First-principles data

- Ge₄P₃ (space group R3̄m, #166): r²SCAN+rVV10 layer strain when freed -1.3 %, layer spacing in the crystal 10.81 Å, shortest contact between layers 2.95 Å